DFT results

Compound & Space group & Functional & Result \\
\hline
InScGaAl$_{2}$N$_{5}$ & Cm & r2SCAN+D3(BJ) & volume of the conventional unit cell 243.5 Å³; number of formula units Z 2 \\
TaNbO$_{4}$ & Cmmm & CHGNet 0.3.0 (machine-learned potential) & volume of the conventional unit cell 146.0 Å³; number of formula units Z 2; volume per atom 12.17 Å³ \\
N & Pa-3 & rev-vdW-DF2 & volume of the conventional unit cell (8 atoms) 166.6 Å³ \\
BaAl$_{2}$Ge$_{2}$O$_{8}$ & R$\bar{3}$ & r²SCAN & volume of the conventional unit cell (hexagonal axes, 39 atoms) 501.5 Å³ \\
KTiSe$_{2}$ & R3m & PBEsol & volume of the conventional unit cell (hexagonal axes) 275.6 Å³; number of atoms in the cell 12; volume per atom 22.97 Å³ \\
NiSe2 & P63/mmc & rVV10 & volume of the conventional unit cell (6 atoms) 119.1 Å³ \\
SnPb$_{3}$O$_{8}$ & Immm & PET-OMAD-S (machine-learned potential) & volume of the conventional unit cell 329.7 Å³; number of atoms in the cell 24 \\
Ba$_{6}$Bi$_{13}$Se$_{26}$ & Pm & r2SCAN+rVV10 & volume of the conventional unit cell (Z = 1) 1360 Å³ \\
Be$_{2}$V$_{3}$F$_{13}$ & R$\bar{3}$m & r2SCAN+U & volume of the conventional unit cell (hexagonal axes, 54 atoms) 1081 Å³; volume per atom 20.01 Å³ \\
CdSnPSb & R3m & PBEsol & volume of the conventional unit cell (hexagonal axes, Z = 3) 353.2 Å³ \\
LiSeS7 & Cm & vdW-DF3-opt2 & volume of the conventional unit cell (18 atoms) 378.2 Å³ \\
CaNi$_{2}$Ge$_{2}$ & I4/mmm & r²SCAN & volume of the conventional unit cell 163.4 Å³; number of formula units Z 2; volume per atom 16.34 Å³ \\
beta-LiGaO$_{2}$ & - & PBEsol & volume of the conventional unit cell 172.6 Å³; number of atoms in the cell 16 \\
Ti$_{3}$MoPd$_{2}$ & P$\bar{3}$m1 & PBEsol & volume of the conventional unit cell (12 atoms) 181.9 Å³ \\
Cd$_{6}$SSe$_{4}$Te & P3m1 & MACE-MPA-0 (machine-learned potential) & volume of the conventional unit cell 367.9 Å³; number of formula units Z 1 \\
ordered Cd$_{0.6}$Hg$_{0.4}$Se & R3m & PBEsol & volume of the conventional unit cell (hexagonal axes) 852.5 Å³; number of atoms in the cell 30 \\
beta-InSe & P6$_{3}$/mmc & LDA & volume of the conventional unit cell 223.5 Å³; number of formula units Z 4 \\
SrCaLa2Rh & P4/mmm & r2SCAN+SOC & volume of the conventional unit cell 189.8 Å³; number of atoms in the cell 5; volume per atom 37.96 Å³ \\
Ag$_{2}$TcI$_{6}$ & R$\bar{3}$ & r2SCAN+rVV10 & volume of the conventional unit cell (hexagonal axes) 853.5 Å³; number of atoms in the cell 27; volume per atom 31.61 Å³ \\
Lu$_{3}$CuO$_{6}$ & P$\bar{1}$ & HSE12 & volume of the conventional unit cell 122.2 Å³; number of atoms in the cell 10 \\
Cs$_{2}$LiAmAt$_{6}$ & Fm$\bar{3}$m & r2SCAN+rVV10 & volume of the conventional unit cell 1850 Å³; number of formula units Z 4 \\
LaPdSb & P6$_{3}$/mmc & r2SCAN+rVV10 & volume of the conventional unit cell 302.4 Å³; number of formula units Z 4 \\
In3Ga2AlN6 & Cm & SevenNet-l3i5 (machine-learned potential) & volume of the conventional unit cell 327.3 Å³; number of atoms in the cell 24 \\
Ca$_{2}$Pd$_{2}$Cd & Immm & PET-OMAD-S (machine-learned potential) & volume of the conventional unit cell (10 atoms) 220.0 Å³; volume per atom 22.00 Å³ \\